First-principles data

crystal	symmetry	method	result
Rb2MnC2O6	Fdd2	PBE+U	volume of the conventional unit cell 1556 Å³; number of atoms in the cell 88
CsNa3(N3)4	C2/m	r²SCAN	unit cell volume 529.6 Å³; number of formula units Z 2
Ta2TiSi6	C222	MACE-MPA-0 (machine-learned potential)	unit cell volume 258.1 Å³; number of atoms in the cell 18; volume per atom 14.34 Å³
La2ZnRhSe6	R-3m	r2SCAN+rVV10	cell volume V (hexagonal axes, 30 atoms) 760.8 Å³
monoclinic FeBi2Se4	C2/m	r²SCAN	cell volume V (28 atoms) 742.0 Å³
monoclinic SnZnHgCu2Li2SiS8	P2	r²SCAN	conventional cell volume 325.6 Å³; number of formula units Z 1
orthorhombic ReB	Pnma	r²SCAN	volume of the unit cell (8 atoms) 81.75 Å³
orthorhombic Co3FeMn2Sb3	Imm2	r²SCAN	unit-cell volume 292.1 Å³; number of atoms in the cell 18